{"formula": "LiZnN(110) [F-43m] on C(110) [Fd-3m]", "xc": "r²SCAN+rVV10", "shortest interatomic distance across the interface [angstrom]": 1.36}